DFT results

La3Ru2Sn7 (space group No. 65), ruthenium-99 Mössbauer spectra by r2SCAN meta-GGA -> isomer shift against Ru metal (Ru) -0.50 mm/s, quadrupole coupling (Ru) -0.18 mm/s, field gradient Vzz (Ru) -2.29 ×10²¹ V/m², field gradient's asymmetry (Ru) 0.17